Calculated properties

At the r²SCAN level, Hf₄C₂S [R-3m, #166] shows a states at the Fermi level per eV per atom of its element (Hf 5d) of 0.37, a states at the Fermi level per eV per atom of its element (C 2p) of 0.068 and a states at the Fermi level per eV per atom of its element (S 3p) of 0.031.
At the r²SCAN level, Pr₅Ga₃ [I4/mcm, #140] shows a states at the Fermi level per eV per atom of its element (Pr 5d) of 0.83, a states at the Fermi level per eV per atom of its element (Ga 4s) of 0.020 and a states at the Fermi level per eV per atom of its element (Ga 4p) of 0.46.
According to r²SCAN, ZrTi₄Zn [P4/mmm, #123] has a states at the Fermi level per eV per atom of its element (Zr 4d) of 1.34, a states at the Fermi level per eV per atom of its element (Ti 3d) of 1.03 and a states at the Fermi level per eV per atom of its element (Zn 3d) of 0.017.
At the r²SCAN level, Rh₄Sb₃Te₅ [R3, #146] shows a states at the Fermi level per eV per atom of its element (Rh 4d) of 0.49, a states at the Fermi level per eV per atom of its element (Sb 5s) of 0.064, a states at the Fermi level per eV per atom of its element (Sb 5p) of 0.19, a states at the Fermi level per eV per atom of its element (Te 5s) of 0.057 and a states at the Fermi level per eV per atom of its element (Te 5p) of 0.27.
At the r2SCAN+rVV10 level, BaLaTe2 [P63/mmc] shows a states at the Fermi level per eV per atom of its element (Ba 5d) of 0.62, a states at the Fermi level per eV per atom of its element (La 5d) of 1.08, a states at the Fermi level per eV per atom of its element (La 4f) of 0.18, a states at the Fermi level per eV per atom of its element (Te 5s) of 0.005 and a states at the Fermi level per eV per atom of its element (Te 5p) of 0.066.
At the r2SCAN+rVV10 level, Ba₂IrSnN [P4/mmm, #123] shows a states at the Fermi level per eV per atom of its element (Ba 5d) of 0.25, a states at the Fermi level per eV per atom of its element (Ir 5d) of 0.67, a states at the Fermi level per eV per atom of its element (Sn 5s) of 0.054, a states at the Fermi level per eV per atom of its element (Sn 5p) of 1.60 and a states at the Fermi level per eV per atom of its element (N 2p) of 0.23.
According to r²SCAN, RhIn₂Sn [Cmcm, #63] has a states at the Fermi level per eV per atom of its element (Rh 4d) of 0.32, a states at the Fermi level per eV per atom of its element (In 5s) of 0.056, a states at the Fermi level per eV per atom of its element (In 5p) of 0.25, a states at the Fermi level per eV per atom of its element (Sn 5s) of 0.096 and a states at the Fermi level per eV per atom of its element (Sn 5p) of 0.23.
According to r²SCAN, Ca₃Pt₄As₄ [Pmmm, #47] has a states at the Fermi level per eV per atom of its element (Ca 3d) of 0.18, a states at the Fermi level per eV per atom of its element (Pt 5d) of 0.66, a states at the Fermi level per eV per atom of its element (As 4s) of 0.029 and a states at the Fermi level per eV per atom of its element (As 4p) of 0.36.
According to r²SCAN, Zr2TiNi [P4mm] has a states at the Fermi level per eV per atom of its element (Zr 4d) of 1.01, a states at the Fermi level per eV per atom of its element (Ti 3d) of 1.00 and a states at the Fermi level per eV per atom of its element (Ni 3d) of 0.55.
According to r²SCAN, Y₂Al₃ [Cmce, #64] has a states at the Fermi level per eV per atom of its element (Y 4d) of 1.07 and a states at the Fermi level per eV per atom of its element (Al 3p) of 0.35.
According to r²SCAN, WMo [P-1, #2] has a states at the Fermi level per eV per atom of its element (W 5d) of 0.35 and a states at the Fermi level per eV per atom of its element (Mo 4d) of 0.42.
At the r²SCAN level, LaRh₂SnGe [P4/nmm, #129] shows a states at the Fermi level per eV per atom of its element (Ge 4p) of 0.36.
At the r2SCAN+rVV10 level, Hg₄CdTeSe₄ [I-4m2, #119] shows a states at the Fermi level per eV per atom of its element (Hg 5d) of 0.002, a states at the Fermi level per eV per atom of its element (Cd 4d) of 0.00, a states at the Fermi level per eV per atom of its element (Te 5s) of 0.00, a states at the Fermi level per eV per atom of its element (Te 5p) of 0.027 and a states at the Fermi level per eV per atom of its element (Se 4p) of 0.006.
At the r²SCAN level, SrLa3Ge8 [P-4m2] shows a states at the Fermi level per eV per atom of its element (Sr 4d) of 0.31, a states at the Fermi level per eV per atom of its element (La 5d) of 0.54, a states at the Fermi level per eV per atom of its element (La 4f) of 0.13, a states at the Fermi level per eV per atom of its element (Ge 4s) of 0.11 and a states at the Fermi level per eV per atom of its element (Ge 4p) of 0.25.
At the r²SCAN level, Ti₃TaRh [C2/m, #12] shows a states at the Fermi level per eV per atom of its element (Ti 3d) of 1.09, a states at the Fermi level per eV per atom of its element (Ta 5d) of 0.83 and a states at the Fermi level per eV per atom of its element (Rh 4d) of 0.30.
According to r²SCAN, YCo₁₂ [I4/mmm, #139] has a states at the Fermi level per eV per atom of its element (Y 4d) of 0.39 and a states at the Fermi level per eV per atom of its element (Co 3d) of 0.72.